Computed values

Calculations on Ir5Ta4Mg (P4/mmm, #123) with DFT-r2SCAN yield a ρλ along the worst axis of 10.9 ×10⁻¹⁶ Ω m².
Calculations on Sc2Pd2Ag (C2/c) with DFT-r2SCAN yield a ρλ along the worst axis of 27.4 ×10⁻¹⁶ Ω m².
Calculations on Cr2NbP (Cmcm, #63) with DFT-r2SCAN yield a ρλ along the worst axis of 33.1 ×10⁻¹⁶ Ω m².
With r2SCAN+rVV10, we obtain for InBa3P (C2/m, #12) a ρλ along the worst axis of 323 ×10⁻¹⁶ Ω m² and a spin polarisation of the current of 25 %.
Calculations on Ir2NbHfCa (I-4m2, #119) with DFT-r2SCAN yield a ρλ along the worst axis of 20.4 ×10⁻¹⁶ Ω m².
Calculations on CoNi2Zn8 (Immm) with DFT-r2SCAN yield a ρλ along the worst axis of 38.4 ×10⁻¹⁶ Ω m².
With DFT-r2SCAN, we obtain for Pd2RhSr6 (P21/c, #14) a ρλ along the worst axis of 44.6 ×10⁻¹⁶ Ω m².
Calculations on Ga3NiZr2 (Cm, #8) with DFT-r2SCAN yield a ρλ along the worst axis of 22.5 ×10⁻¹⁶ Ω m².
Calculations on AlTi4C2P (P-6m2, #187) with DFT-r2SCAN yield a ρλ along the worst axis of 25.3 ×10⁻¹⁶ Ω m².
With DFT-r2SCAN, we obtain for Mg2Au4ZnIn (R-3m) a ρλ along the worst axis of 10.8 ×10⁻¹⁶ Ω m².
With DFT-r2SCAN, we obtain for Zn2Pt3Mg (P4/mmm, #123) a ρλ along the worst axis of 13.1 ×10⁻¹⁶ Ω m².
With DFT-r2SCAN, we obtain for CoNb4Si (P4/mcc, #124) a ρλ along the worst axis of 20.0 ×10⁻¹⁶ Ω m².